| formula | symmetry | functional | magnetisation [T] |
|---|---|---|---|
| Sr2UNpO6 | P21/c | r²SCAN+U | 0.36 |